crystal & space group & method & result \\
\hline
Cr4As3 & Cm & r²SCAN & nearest neighbours (Cr–As) 2.53 Å \\
Mo-Co-Rh compound Mo2Co3Rh3 & Pm, #6 & r²SCAN & nearest neighbours (Mo–Co) 2.55 Å; nearest neighbours (Co–Co) 2.56 Å; nearest neighbours (Mo–Rh) 2.56 Å; nearest neighbours (Co–Rh) 2.58 Å \\
barium magnesium indium germanide (Ba2MgIn3Ge4) & P-4m2, #115 & r²SCAN & nearest neighbours (In–Ge) 2.71 Å; nearest neighbours (Mg–Ge) 2.83 Å; nearest neighbours (Ba–Ge) 3.55 Å \\
Y-Au-Zn-Al compound YAu4Zn2Al & R-3m, #166 & r²SCAN & nearest neighbours (Au–Zn) 2.61 Å; nearest neighbours (Au–Al) 2.67 Å; nearest neighbours (Y–Au) 3.02 Å \\